DFT results

crystal & space group & case & theory & volume [Å³ per atom] \\
\hline
CsYH4 & P4/mbm & - & r²SCAN & 20.7 \\
TiYN2 & R-3m & - & r²SCAN+D3(BJ)-ATM & 11.6 \\
Cd3MgSe2Te2 & Amm2 & - & r²SCAN & 31.4 \\
In2Cd2AgNaS6 & Pm & 1/1 superlattice & HSE06 & 25.7 \\
Ba4GeTeIBr & P2/m & - & PBEsol & 40.3 \\
LiGe2P3 & Imm2 & - & LDA & 19.9 \\
Zn8PdIr2 & Cmmm & - & r²SCAN & 14.8 \\
Ni3Pt2CoSi6 & P4mm & -0.5% uniaxial strain parallel to [110] & MACE-MPA-0 (machine-learned potential) & 12.6 \\